Calculated properties

According to DFT-r2SCAN, KLa2NbO6 [C2/m] has a Fröhlich coupling constant α for electrons of 5.07, an electron polaron binding energy Ep of 333 meV and a ⟨ħω_LO⟩ of 62 meV.
At the MS-PBEl level, CS₂ [P4₂/mnm] (at p = 1.5 GPa) shows a calculated band-gap energy of 2.67 eV.
At the DFT-PBEsol level, ordered Hf₀.₅Zr₀.₅SiO₄ [I4̄] (-2.4% (001) biaxial strain) shows an elastic strain energy of 18.25 meV/atom and an average in-plane stress (σxx + σyy)/2 (tensile > 0) of -12.78 GPa.
At the r²SCAN+rVV10 level, C₂₄H₃₂FeN₈O₄ [P1̄] shows a me* of 4.30 m0.
According to r²SCAN+rVV10 shifted to the HSE06 gap, K3Fe2Se4 [Pnma] has a calculated excess of the optical onset over the energy gap of 0.11 eV, a lowest photon energy with direct absorption coefficient α_dir ≥ 10 μm⁻¹ of 2.71 eV, a direct optical absorption coefficient α at λ = 589 nm of 0.00 per μm and a theoretical maximum power conversion efficiency of a 0.5 μm thick solar cell from direct absorption of 11.6 %.
According to DFT-PBEsol, Ca2MgSe3 [Immm] (remark: without LO-TO splitting) has a highest phonon wavenumber at q = 0 (without LO–TO splitting) of 226 1/cm.
According to DFT-r2SCAN, B19 MoRh has a R at λ = 450 nm of 65 %, a R at λ = 550 nm of 62 %, a R at λ = 633 nm of 60 % and a R at λ = 650 nm of 59 %.
At the AM05 level, pyrite-type GeN₂ shows a frequency of the lowest Γ-point optical mode (negative values denote imaginary frequencies) of 217.1 1/cm, a one-third of the trace of the high-frequency dielectric tensor of 7.374, a n∞ (orientational average) of 2.716 and a ne − no of 0.000.
At the PBEsol, with the gap widened to HSE06's level, BaO₃ [P4̄2₁m] (carriers: electrons) shows an electronic part of the relative permittivity after widening the bandgap to that of HSE06 of 3.3 and an ε_static (Eg widened to the HSE06 value) of 13.0.
According to r²SCAN shifted to the HSE06 gap, K₄ReO₅ [I4] has a calculated excess of the optical onset over the energy gap of 0.04 eV, a lowest photon energy with direct absorption coefficient α_dir ≥ 10 μm⁻¹ of 2.19 eV, a direct optical absorption coefficient α at λ = 589 nm of 0.00 per μm and a theoretical maximum power conversion efficiency of a 0.5 μm thick solar cell from direct absorption of 10.2 %.
According to DFT-r2SCAN, PdAu₂Al₂ [Cmc2₁] has a ΔEf of -0.51 eV atom⁻¹.
According to DFT-r2SCAN, MgZrAu₆ [C2/m] has a real relative permittivity (n² − k²) at 633 nm of -4.0 and an imaginary permittivity ε″ at 633 nm of 21.
At the r²SCAN+rVV10 with HSE06 band edges level, the O_{S} defect in Rb₂Pt₃S₄ [Fmmm] (at the allowed chemical potentials that minimize its formation energy) shows a formation energy with the Fermi level at midgap of 1.65 eV.
According to DFT-r2SCAN, Fe₃Rh₄Zn [R3̄m] has a bare plasma frequency ωpl of 4.40 eV, a root-mean-square Fermi velocity of 5.73 ×10⁵ m/s, a resistivity–mean free path product (ρλ) of 23.1 ×10⁻¹⁶ Ω m², a lowest free-carrier plasma energy of 4.38 eV, a highest plasma frequency ωp in any direction of 4.40 eV and a resistivity scaling figure of merit ρλ for the best axis of 21.5 ×10⁻¹⁶ Ω m².
At the DFT-r2SCAN level, ordered AgGa₀.₅Al₀.₅ [R3m] shows a width of the hyperbolic region of 0.00 eV and an avg. Im ε_inter for λ from 800 to 2500 nm of 47.
At the DFT-r2SCAN level, Ti3Cu2Ga4 [C2/m] shows a dNN(Cu–Ga) of 2.36 Å, a dNN(Ti–Ga) of 2.75 Å and a dNN(Ti–Cu) of 2.77 Å.